Q: What does r²SCAN give for CsHg2F5 in Immm?
A: The electron density of states mass is 0.43 m_e, the effective density of conduction states at 300 K is 7.1e+18 per cm³, the distance to the next conduction band is 3.36 eV, the hole mass is 4.0 m_e, the hole density of states mass is 5.8 m_e and the effective density of valence states at 300 K is 3.5e+20 per cm³.

Task: estimate the r²SCAN result for ordered Rb₀.₅K₁.₅MgGe in Pm, No. 6.
Answer: electron density of states mass 0.13 m_e, effective density of conduction states at 300 K 1.2e+18 per cm³, distance to the next conduction band 0.34 eV, hole mass 1.4 m_e, hole density of states mass 1.8 m_e and effective density of valence states at 300 K 6.1e+19 per cm³

Task: estimate the r²SCAN result for melilite-type Ba<sub>2</sub>MgSi<sub>2</sub>O<sub>7</sub>.
Answer: electron density of states mass 0.49 m_e, effective density of conduction states at 300 K 8.6e+18 per cm³, distance to the next conduction band 0.96 eV, hole mass 8.8 m_e, hole density of states mass 15 m_e and effective density of valence states at 300 K 1.5e+21 per cm³

Q: What does r²SCAN give for Ba<sub>2</sub>AlRuO<sub>6</sub> in R-3m?
A: The electron density of states mass is 7.7 m_e, the effective density of conduction states at 300 K is 5.4e+20 per cm³, the distance to the next conduction band of its spin is 0.08 eV, the hole mass is 5.5 m_e, the hole density of states mass is 8.4 m_e and the effective density of valence states at 300 K is 6.1e+20 per cm³.

Q: What does r²SCAN+rVV10 give for Fr<sub>5</sub>AgPoO<sub>2</sub> in P4/mmm?
A: The electron density of states mass is 0.37 m_e, the effective density of conduction states at 300 K is 5.6e+18 per cm³, the distance to the next conduction band is 1.33 eV, the hole mass is 1.8 m_e, the hole density of states mass is 7.3 m_e and the effective density of valence states at 300 K is 5e+20 per cm³.

Task: estimate the r²SCAN+rVV10 result for C<sub>14</sub>H<sub>14</sub>Cl<sub>2</sub>N<sub>2</sub>O<sub>4</sub> in P-1.
Answer: electron density of states mass 11 m_e, effective density of conduction states at 300 K 9.4e+20 per cm³, distance to the next conduction band 0.01 eV, hole mass 2.7 m_e, hole density of states mass 3.0 m_e and effective density of valence states at 300 K 1.3e+20 per cm³

Task: estimate the r²SCAN result for Na2MgZrSe4 in P2/m.
Answer: electron density of states mass 1.1 m_e, effective density of conduction states at 300 K 2.9e+19 per cm³, distance to the next conduction band 1.15 eV, hole mass 0.85 m_e, hole density of states mass 2.1 m_e and effective density of valence states at 300 K 7.6e+19 per cm³

Task: estimate the r²SCAN result for CsCd(NO<sub>2</sub>)<sub>3</sub> in R3.
Answer: electron density of states mass 30 m_e, effective density of conduction states at 300 K 4.1e+21 per cm³, distance to the next conduction band 0.02 eV, hole mass 1.9 m_e, hole density of states mass 7.5 m_e and effective density of valence states at 300 K 5.1e+20 per cm³

Q: What does r²SCAN give for NaCaP<sub>3</sub>O<sub>9</sub> in P-1?
A: The electron density of states mass is 0.53 m_e, the effective density of conduction states at 300 K is 9.7e+18 per cm³, the distance to the next conduction band is 1.63 eV, the hole mass is 6.2 m_e, the hole density of states mass is 7.5 m_e and the effective density of valence states at 300 K is 5.1e+20 per cm³.

Q: What does r²SCAN+U give for LiPuVF<sub>6</sub> in P-31c?
A: The electron density of states mass is 33 m_e, the effective density of conduction states at 300 K is 4.8e+21 per cm³, the distance to the next conduction band of its spin is 0.00 eV, the hole density of states mass is 24 m_e, the effective density of valence states at 300 K is 3e+21 per cm³ and the distance to the next valence band of its spin is 0.00 eV.

Q: What does r²SCAN+rVV10 give for CSO<sub>3</sub>ClF<sub>3</sub> in P2<sub>1</sub>/c?
A: The electron density of states mass is 7.3 m_e, the effective density of conduction states at 300 K is 4.9e+20 per cm³, the distance to the next conduction band is 0.00 eV, the hole mass is 4.8 m_e, the hole density of states mass is 10 m_e and the effective density of valence states at 300 K is 8.3e+20 per cm³.

Q: What does r²SCAN+rVV10 give for KHgBrF<sub>2</sub> in P2<sub>1</sub>/m?
A: The electron density of states mass is 0.59 m_e, the effective density of conduction states at 300 K is 1.1e+19 per cm³, the distance to the next conduction band is 1.60 eV, the hole mass is 6.4 m_e, the hole density of states mass is 9.8 m_e and the effective density of valence states at 300 K is 7.7e+20 per cm³.

Q: What does r²SCAN give for perovskite TbRhO<sub>3</sub>?
A: The electron density of states mass is 6.4 m_e, the effective density of conduction states at 300 K is 4.1e+20 per cm³, the distance to the next conduction band is 0.00 eV, the hole mass is 2.5 m_e, the hole density of states mass is 2.6 m_e and the effective density of valence states at 300 K is 1.1e+20 per cm³.

Q: What does r²SCAN+rVV10 give for CsLi<sub>2</sub>Br<sub>3</sub> in Immm?
A: The electron density of states mass is 0.37 m_e, the effective density of conduction states at 300 K is 5.7e+18 per cm³, the distance to the next conduction band is 0.84 eV, the hole mass is 1.2 m_e, the hole density of states mass is 1.3 m_e and the effective density of valence states at 300 K is 3.6e+19 per cm³.

Q: What does r²SCAN+rVV10 give for C<sub>4</sub>H<sub>10</sub>SeSn in P2<sub>1</sub>/c?
A: The electron density of states mass is 2.5 m_e, the effective density of conduction states at 300 K is 1e+20 per cm³, the distance to the next conduction band is 0.10 eV, the hole mass is 2.3 m_e, the hole density of states mass is 3.4 m_e and the effective density of valence states at 300 K is 1.6e+20 per cm³.

Task: estimate the r²SCAN+rVV10 result for C<sub>15</sub>H<sub>14</sub>N<sub>2</sub>O<sub>2</sub>S in P-1.
Answer: electron density of states mass 6.9 m_e, effective density of conduction states at 300 K 4.6e+20 per cm³, distance to the next conduction band 0.10 eV, hole mass 12 m_e, hole density of states mass 7.4 m_e and effective density of valence states at 300 K 5.1e+20 per cm³